DFT results

TiNb3C3 (R3m) by MACE-MPA-0 (machine-learned potential) => unit cell volume (hexagonal axes) 259.1 Å³, number of atoms in the cell 21